Calculated properties

With r²SCAN, we obtain for Ta12FeOs3 (I4/mmm) (remark: another spin order may be lower) a total spin moment of 0.88 μB per formula unit.
With r²SCAN, we obtain for rhombohedral Mg2B3 (R-3m) a total spin moment of 0.00 μB per formula unit.
Calculations on cubic NiMoSi (F-43m) with r²SCAN (remark: another spin order may be lower) yield a total spin moment of 1.82 μB per formula unit.
Calculations on orthorhombic Be2MgH6 (F222) with r2SCANh yield a total spin moment of 0.00 μB per formula unit.
With LDA+U, we obtain for tetragonal RuDyAsO (P4/nmm) (remark: another spin order may be lower) a total spin moment of 5.01 μB per formula unit.
With r2SCAN+rVV10, we obtain for 6R-PbI2 a total spin moment of 0.00 μB per formula unit.
Calculations on Y2CoGe2 (C2/m) with GGA-PBE yield a total spin moment of 0.00 μB per formula unit.
Calculations on tetragonal NH4In4I5 (P-4) with r2SCAN+rVV10 yield a total spin moment of 0.00 μB per formula unit.
Calculations on cubic AlMn2Ta (Fm-3m) with GGA-PBEsol yield a total spin moment of 1.99 μB per formula unit.
With r2SCAN+U, we obtain for monoclinic ThFeBr6 (C2/c) (remark: the magnetic order is undecided) a total spin moment of 0.00 μB per formula unit.
Calculations on tetragonal CaMgC2O6 (P-4n2) with r²SCAN yield a total spin moment of 0.00 μB per formula unit.
With GGA-PBEsol, we obtain for cubic PtCo2Ge (Fm-3m) (remark: another spin order may be lower) a total spin moment of 2.50 μB per formula unit.
With rev-vdW-DF2, we obtain for γ-GaSe a total spin moment of 0.00 μB per formula unit.
Calculations on triclinic WLa4Si5O18 (P1) with r²SCAN yield a total spin moment of 0.00 μB per formula unit.
Calculations on orthorhombic CuLi5O3 (Cccm) with r²SCAN yield a total spin moment of 0.00 μB per formula unit.
With r²SCAN, we obtain for tetragonal NpBa2O2N2 (I4/mmm) a total spin moment of 0.00 μB per formula unit.